DFT results

r²SCAN predicts that NpPt6B2 [P6/mmm] has a field gradient's asymmetry (B) of 0.00. r²SCAN gives Ca2Sr [Pmmn] a field gradient's asymmetry (Sr) of 0.16. r2SCAN+rVV10 predicts that BiMgBaSb [I4/mmm] has a field gradient's asymmetry (Bi) of 0.00, a quadrupole coupling size (Bi) of 132 MHz, a highest NQR line (Bi) of 22.0 MHz, a field gradient Vzz (Sb) of -59.0 ×10²¹ V/m², a field gradient's asymmetry (Sb) of 0.23 and a quadrupole coupling size (Sb) of 774 MHz. r²SCAN predicts that Au2B2SeS3 [C2] has a field gradient's asymmetry (B) of 0.77, a highest NQR line (B) of 0.173 MHz, a field gradient Vzz (Se) of 19.1 ×10²¹ V/m² and a field gradient's asymmetry (Se) of 0.77. r²SCAN gives Pt3Co [P-6m2] a field gradient's asymmetry (Co) of 0.00. r²SCAN predicts that Al3CoZr3Si2 [P-62m] has a field gradient's asymmetry (Al) of 0.19, a quadrupole coupling size (Al) of 6.86 MHz, a highest NQR line (Al) of 2.05 MHz, a field gradient Vzz (Si) of -1.95 ×10²¹ V/m² and a field gradient's asymmetry (Si) of 0.00. r2SCAN+rVV10 predicts that RbLiPbCl6 [P312] has a field gradient's asymmetry (Pb) of 0.00, a field gradient Vzz (Cl) of 18.4 ×10²¹ V/m², a field gradient's asymmetry (Cl) of 0.17, a quadrupole coupling size (Cl) of 36.3 MHz and a highest NQR line (Cl) of 18.3 MHz. r²SCAN gives AgIrLa2Ge4 [Amm2] a field gradient's asymmetry (Ag) of 0.22. r²SCAN gives Pu2TcPt3Si4 [P-4m2] a field gradient's asymmetry (Tc) of 0.00. r2SCAN+rVV10 predicts that InZnBa4 [P4/mmm] has a field gradient's asymmetry (Zn) of 0.00, a field gradient Vzz (In) of -6.63 ×10²¹ V/m², a field gradient's asymmetry (In) of 0.00, a quadrupole coupling size (In) of 124 MHz and a highest NQR line (In) of 20.6 MHz.